{"compound": "ScNbO4", "space_group": "Pnc2", "system": "N on O's site, site 4c at 0.34 0.74 0.57", "method": "r²SCAN with HSE06 band edges", "remark": "further charges may be stable", "E_ZPL (electron capture, initial charge 0) [eV]": 3.23, "structural relaxation energy after a defect of charge 0 captures an electron [eV]": 1.06, "⟨ħω⟩ (e⁻ capture, initial q = 0) [meV]": 62, "lower limit of the Huang-Rhys parameter for electron capture at q = 0": 17.1, "configuration-coordinate crossing-point barrier for electron capture by the 0 charge state [eV]": 1.11, "emission peak energy for radiative electron capture in charge state 0 [eV]": 2.17}
{"compound": "Tl₃OF", "space_group": "P2₁/m, No. 11", "method": "r²SCAN with spin–orbit coupling", "valence-band spin splitting Δv [meV]": 0.00, "spin-splitting parameter α of the valence band [eV Å]": 0.00, "spin-splitting energy ΔE (CB) [meV]": 0.00, "conduction-band spin-splitting coefficient α [eV Å]": 0.00}
{"compound": "ordered Sr₀.₅Ca₀.₅GaSn", "space_group": "P6₃/mmc, No. 194", "method": "r²SCAN", "EFG Vzz (Sn) [×10²¹ V/m²]": -9.79, "ηQ(Sn)": 0.00}
{"compound": "C₄H₂₀MnN₄Te₂", "space_group": "C2/c, No. 15", "method": "r²SCAN+rVV10", "magnitude of the spin contribution to the manganese magnetic moment in the presence of SOC [μB]": 4.23}
{"compound": "Y₄CoGa₁₂", "space_group": "Im-3m, No. 229", "method": "r²SCAN", "absorption cross section per particle volume (C_abs/V) for a small sphere immersed in water, 400 to 700 nm [μm²/μm³]": 10, "absorption cross section per particle volume (C_abs/V) for a small sphere immersed in water, 700 to 1350 nm [μm²/μm³]": 3.8}
{"compound": "Rh₄O₃", "space_group": "P-4m2, No. 115", "method": "r²SCAN", "volume per atom [Å³/atom]": 12}
{"compound": "(Cl2)(AsF6)", "space_group": "C2/m", "method": "r²SCAN+rVV10", "splitting of the top two valence bands [eV]": 0.33}
{"compound": "Li₃AlH₆", "space_group": "P2₁/c, No. 14", "method": "r²SCAN", "electron effective mass along an axis tilted 24 degrees from [101] [m_e]": 0.24, "electron effective mass along the b axis [m_e]": 1.5, "electron effective mass along an axis tilted 12 degrees from [10−1] [m_e]": 1.6}